Q: What does r²SCAN give for NaNd2OsO6 [P2_1/c] (at 300 K)?
A: The cubic anharmonic force as a percentage of the harmonic force at classical thermal displacements is 16, the percentage contribution of four-phonon processes to the scattering of heat-carrying phonons is 9 and the percentage contribution of tunneling to thermal conductivity is 10.

Q: What does r²SCAN give for Al5O6(BO3) [Cmc21] (at 600 K)?
A: The cubic anharmonic force as a percentage of the harmonic force at classical thermal displacements is 17, the percentage contribution of four-phonon processes to the scattering of heat-carrying phonons is 15 and the percentage contribution of tunneling to thermal conductivity is 25.